Computed values

formula & symmetry & functional & result \\
\hline
BaAgZnO3 & Cmc21 & r2SCAN & cell volume V (Z = 24) 2160 Å³ \\
CuMo2Br3Cl4 & P21/m & r2SCAN & unit cell volume 574.0 Å³; number of atoms in the cell 20; volume per atom 28.70 Å³ \\
Hf2ReIr & Fm-3m & r2SCAN & cell volume V 276.5 Å³; number of atoms in the cell 16 \\
Pb2Si3C5 & C2 & MACE-MPA-0 (machine-learned potential) & unit cell volume 271.9 Å³; number of formula units Z 2; volume per atom 13.60 Å³ \\
KAgCdS2 & P2/c & r2SCAN+D4+SOC & unit cell volume 258.2 Å³; number of atoms in the cell 10; volume per atom 25.82 Å³ \\
Ni3Al2 & P4/mmm & r2SCAN & cell volume 114.7 Å³; number of formula units Z 2 \\
AgPdAl2 & Fm-3m & EAM (force field) & unit cell volume 271.4 Å³; number of formula units Z 4 \\
Zr3Nb2Ge3B & P-1 & r2SCAN & unit cell volume (Z = 2) 307.6 Å³; volume per atom 17.09 Å³ \\
Pb2ZrSnO6 & Pmm2 & PBE & volume of the unit cell 146.2 Å³; number of formula units Z 1; volume per atom 14.62 Å³ \\
MgNiB4 & Cmmm & r2SCAN & volume of the unit cell (24 atoms) 206.9 Å³ \\
SiTeS & Ima2 & optPBE-vdW & conventional cell volume (12 atoms) 384.5 Å³ \\
chalcopyrite CuInS2 & I-42d & PET-OMat-S (machine-learned potential) & unit cell volume 347.6 Å³; number of atoms in the cell 16 \\
baddeleyite-type NbON & - & r2SCAN+rVV10 & cell volume (Z = 4) 127.9 Å³ \\
SrCu4P2 & R-3m & PET-OMat-S (machine-learned potential) & cell volume (hexagonal axes) 332.3 Å³; number of atoms in the cell 21; volume per atom 15.83 Å³ \\
Nb15Co & Cmmm & r2SCAN & volume of the unit cell (32 atoms) 560.0 Å³ \\
rock-salt AlP & Fm-3m & vdW-DF3-opt2 & cell volume 129.9 Å³; number of atoms in the cell 8; volume per atom 16.24 Å³ \\